Computed values

tetragonal Pd12GaSb3 (P4/mmm, tetragonal) / r²SCAN / energy above hull 48 meV/atom / cohesive energy 4.13 eV/atom / states at Fermi level 0.46 per eV per atom / unenhanced Sommerfeld coefficient 17.4 mJ/(mol K²) / density 11.21 g/cm³ / formation energy with spin-orbit coupling -0.394 eV/atom
epsilon-tetramanganese nitride (Mn4N) / r²SCAN / specific heat at 300 K 0.468 J/(g K) / electrons part of heat capacity 1.5 J/(mol K)
monoclinic K2Co(HPO3)2·2H2O (C2/m, monoclinic) / r²SCAN+U / isochoric heat capacity (50 K) 65 J/(mol K) / isochoric heat capacity (100 K) 144 J/(mol K) / isochoric heat capacity (200 K) 224 J/(mol K) / isochoric heat capacity (298 K) 276 J/(mol K) / isochoric heat capacity (600 K) 361 J/(mol K) / isochoric heat capacity (1000 K) 408 J/(mol K)
LiNbO3-type magnesium metastannate (MgSnO3) / GGA-PBEsol / lowest optical phonon at the zone centre (negative if imaginary) 187.6 cm⁻¹ / mean linear thermal expansion coefficient at 300 K 7.077 10⁻⁶/K / mean Grüneisen parameter at 300 K 1.247 / heat capacity at constant pressure at 300 K 95.05 J/(mol K) / entropy at 298.15 K 82.25 J/(mol K)
V3Ta2WC6 (P4mm) / PBEsol+DMFT / electronic heat capacity coefficient γ 15.04 mJ/(mol K²)
hexagonal Mg3Ni2IrIn3 (P-62m, hexagonal) / r²SCAN / energy above hull 104 meV/atom / cohesive energy 3.38 eV/atom / states at Fermi level 0.42 per eV per atom / unenhanced Sommerfeld coefficient 8.91 mJ/(mol K²) / density 7.87 g/cm³ / formation energy with spin-orbit coupling -0.185 eV/atom
Zr2NbGa (P4/mmm) / r²SCAN / energy above hull 106 meV/atom / cohesive energy 5.45 eV/atom / states at Fermi level 1.11 per eV per atom / unenhanced Sommerfeld coefficient 10.48 mJ/(mol K²) / density 7.32 g/cm³
YGaAl2 (P4/mmm) / r²SCAN / energy above hull 61 meV/atom / cohesive energy 4.00 eV/atom / states at Fermi level 0.35 per eV per atom / unenhanced Sommerfeld coefficient 3.32 mJ/(mol K²) / density 4.64 g/cm³
Ag3Sn2GeTe6 (C2/m) / r²SCAN+rVV10 / energy above hull 8 meV/atom / cohesive energy 3.11 eV/atom / states at Fermi level 0.24 per eV per atom / unenhanced Sommerfeld coefficient 7.0 mJ/(mol K²) / density 7.32 g/cm³ / formation energy with spin-orbit coupling -0.145 eV/atom
Sc5Te (P4/mmm) / r²SCAN / energy above hull 87 meV/atom / cohesive energy 4.11 eV/atom / states at Fermi level 0.92 per eV per atom / unenhanced Sommerfeld coefficient 12.96 mJ/(mol K²) / density 4.05 g/cm³ / formation energy with spin-orbit coupling -0.374 eV/atom
rhombohedral SrCaIrRh3 (R3m, rhombohedral), +3% (11-20) biaxial strain, out-of-plane dimension fixed / PBEsol+DMFT / electronic heat capacity coefficient γ 22.056 mJ/(mol K²)
L21 Cu2MnIn / r²SCAN / energy above hull 4 meV/atom / cohesive energy 3.41 eV/atom / states at Fermi level 0.34 per eV per atom / unenhanced Sommerfeld coefficient 3.16 mJ/(mol K²) / density 8.39 g/cm³; vs experimental value: density = 8.24 g/cm³ (Heusler)
LaMnGa6 (P4/mmm) / r²SCAN / energy above hull 31 meV/atom / cohesive energy 3.41 eV/atom / states at Fermi level 0.31 per eV per atom / unenhanced Sommerfeld coefficient 5.84 mJ/(mol K²) / density 6.70 g/cm³
orthorhombic CsNdCdTe3 (Cmcm, orthorhombic) / r²SCAN+rVV10 / isochoric heat capacity (50 K) 91.2 J/(mol K) / isochoric heat capacity (100 K) 129.0 J/(mol K) / isochoric heat capacity (200 K) 144.0 J/(mol K) / isochoric heat capacity (298 K) 147.0 J/(mol K) / isochoric heat capacity (600 K) 148.8 J/(mol K) / isochoric heat capacity (1000 K) 149.4 J/(mol K)
rhombohedral BaGe(BO3)2 (R-3, rhombohedral) / r²SCAN / isochoric heat capacity (50 K) 26 J/(mol K) / isochoric heat capacity (100 K) 63 J/(mol K) / isochoric heat capacity (200 K) 120 J/(mol K) / isochoric heat capacity (298 K) 157 J/(mol K) / isochoric heat capacity (600 K) 211 J/(mol K) / isochoric heat capacity (1000 K) 233 J/(mol K)
tetragonal V2S (P4/nmm, tetragonal) / PBEsol+DMFT / electronic heat capacity coefficient γ 6.474 mJ/(mol K²)
orthorhombic BaGa4O7 (Pmn2_1, orthorhombic) / r²SCAN / vibrational entropy (50 K) 31 J/(mol K) / vibrational entropy (100 K) 86 J/(mol K) / vibrational entropy (200 K) 188 J/(mol K) / vibrational entropy (298 K) 270 J/(mol K) / vibrational entropy (600 K) 448 J/(mol K) / vibrational entropy (1000 K) 593 J/(mol K)
FeB-type TiSi (Pnma) / r²SCAN / vibrational entropy (50 K) 0.8 J/(mol K) / vibrational entropy (100 K) 6.6 J/(mol K) / vibrational entropy (200 K) 24.2 J/(mol K) / vibrational entropy (298 K) 39.4 J/(mol K) / vibrational entropy (600 K) 71.0 J/(mol K) / vibrational entropy (1000 K) 95.8 J/(mol K); vs experimental value: standard entropy = 49 J/(mol K) (orthorhombic, 298 K)
trigonal BaCa2MgSi2O8 (P-3, trigonal) / r²SCAN, quasi-harmonic to first order, at constant pressure, with the electrons' part, if any / heat capacity at constant pressure at 300 K by r2SCAN 256 J/(mol K)
Mo2Ni3Ge (P63/mmc) / r²SCAN / energy above hull 0.0 meV/atom / cohesive energy 5.03 eV/atom / states at Fermi level 0.69 per eV per atom / unenhanced Sommerfeld coefficient 9.72 mJ/(mol K²) / density 9.81 g/cm³
monoclinic Ca2YScS4 (P2/m, monoclinic) / r²SCAN / energy above hull 42 meV/atom / cohesive energy 5.30 eV/atom / states at Fermi level 0.38 per eV per atom / unenhanced Sommerfeld coefficient 7.28 mJ/(mol K²) / density 3.39 g/cm³
tetragonal Mg3Rh4Sn (P4/mmm, tetragonal) / r²SCAN / energy above hull 0.0 meV/atom / cohesive energy 4.39 eV/atom / states at Fermi level 0.33 per eV per atom / unenhanced Sommerfeld coefficient 6.16 mJ/(mol K²) / density 8.29 g/cm³ / formation energy with spin-orbit coupling -0.617 eV/atom
triclinic TlCoBr4 (P-1, triclinic) / r²SCAN+U+rVV10 / energy above hull 144 meV/atom / states at Fermi level 0.09 per eV per atom / unenhanced Sommerfeld coefficient 1.32 mJ/(mol K²) / density 4.96 g/cm³ / formation energy with spin-orbit coupling -0.532 eV/atom
tetragonal CuBe2BS4 (I-4, tetragonal) / r²SCAN, harmonic / ratio of the lowest phonon gap's upper edge to its lower (1 if there is no gap) by r2SCAN 1.13 / zero-point energy by r2SCAN 68.9 meV per atom / vibrational entropy at 298 K by r2SCAN 140.0 J/(mol K)